Ag2PoI4 (I4/m, #87) by HSE → calculated band gap 2.28 eV
C14H11GdN2O11 (P-1, #2) by r2SCAN+rVV10 → Curie Weiss temperature -1.4 K
Th3Te (Cmcm, #63) by r²SCAN → net moment 0.00 μB/atom
HP3-SiS2, substitutional Ir impurity at the Si site, 1 out of 8 by r²SCAN → calculated widest gap near the Fermi level 1.261 eV, calculated gap between filled and empty levels 0.000 eV
Sc4Al3Si (Pmm2) by r²SCAN → shear modulus 41.5 GPa, Young's modulus 106 GPa, Poisson ratio 0.28, density 2.94 g/cm³, hydrostatic bulk modulus 79.4 GPa, universal anisotropy index 2.1
ZrPdPtIn (F-43m, #216) by r²SCAN → energy of formation -0.86 eV/atom
In0.4375Al0.1875Ga0.375As/In0.3125Al0.6875As0.8125Sb0.1875 (substrate: InP(001)) by HSE06 + SOC → electron barrier from the first layer into the second 0.582 eV, hole barrier from the first layer into the second 0.001 eV, calculated first layer's gap 0.918 eV, calculated second layer's gap 1.501 eV
ZrF (R-3m) by HSE → calculated band gap 0.00 eV
Zn3CdAl2P2N8 (P1, #1) by PET-MAD-S 1.6 (machine-learned potential) → energy of formation -0.78 eV/atom
Na3YBr6 (P21/c), (100) surface by r²SCAN → surface energy 0.20 J/m2
Y3Rh2Sb3 (Cmcm, #63) by r²SCAN → density 7.61 g/cm³, energy above competing phases 105 meV/atom, cohesive energy 4.94 eV/atom, states at Fermi level 0.42 per eV per atom
CaYCuTeS2 (Cmcm, #63) by r²SCAN → mean phonon frequency (Ca) 153 cm-1, mean phonon frequency (Y) 139 cm-1, mean phonon frequency (Cu) 125 cm-1, mean phonon frequency (Te) 108 cm-1, mean phonon frequency (S) 227 cm-1
La4AgGaO (Cmcm, #63) by r²SCAN → plasmonic quality −ε1/ε2 at 633 nm 0.13, sunlight absorbed by an opaque piece 44 %, daylight through a 10 nm film 30 %, width of hyperbolic range 0.00 eV, mean interband ε2 from 800 to 2500 nm 38
PdNi2AgCu2 (Cmmm) by MACE-MPA-0 (machine-learned potential) → shear modulus (Hill average) 45.02 GPa, Young's modulus (Hill average) 118.6 GPa, Poisson's ratio (Hill average) 0.317, longitudinal speed of sound in a polycrystal 4.576 km/s, transverse speed of sound in a polycrystal 2.369 km/s, elastic Debye temperature 314.5 K
Ba2Pt8Ge (Amm2) by r²SCAN → mean interband ε2 from 800 to 2500 nm 41
Cd2SeS (P3m1, #156) by HSE06 + SOC → undoped Seebeck coefficient (900 K) -677 μV/K